First-principles data

Task: estimate the r²SCAN result for L21 FeRu2Si.
Answer: closest Ru–Fe contact distance 2.54 Å and closest Ru–Si contact distance 2.54 Å

Q: What does r²SCAN give for Mg3V2O8 (space group R-3m)?
A: The Fröhlich coupling constant α for electrons is 6.77 and the effective longitudinal optical phonon frequency is 79 meV.

Q: What does r²SCAN+rVV10 give for Pd(110) on Bi2O2S(021)?
A: The shortest nearest-neighbour distance across the interface is 2.09 Å and the dipole-induced potential shift at the interface is 0.683 eV.

Q: What does HSE06+SOC give for orthorhombic Cs2Te3 (cesium telluride) (space group Cmc2_1)?
A: The intrinsic σ/τ along the a axis at 600 K is 0.00080 ×10¹⁸ per Ω m s, the intrinsic σ/τ along the a axis at 900 K is 0.042 ×10¹⁸ per Ω m s, the intrinsic c-axis conductivity normalised by the relaxation time τ at 600 K is 0.00046 ×10¹⁸ per Ω m s and the intrinsic c-axis conductivity normalised by the relaxation time τ at 900 K is 0.025 ×10¹⁸ per Ω m s.